When R32 Ni3Se2(01-12) on Fm-3m MnO(100) is calculated with r2SCAN+rVV10, the d_min (film–substrate) is 2.70 Å and the interface dipole Δ is 1.20 eV.

We ran r2SCAN+rVV10 on Pm3̄n W (111)/Fm3̄m Cs₂SnCl₆ (111) and found that its d_min (film–substrate) is 2.49 Å and its interface dipole Δ is 0.62 eV.

We ran r2SCAN+rVV10 on I4/mcm Ta₅Ge₃ (110)/P4₂/nmc HfO₂ (100) and found that its d_min (film–substrate) is 2.00 Å and its interface dipole Δ is 1.21 eV.

When Cmcm NbB (001)/R3c ZnSnO₃ (112̄0) is calculated with r2SCAN+rVV10, the d_min (film–substrate) is 1.40 Å and the interface dipole Δ is -2.15 eV.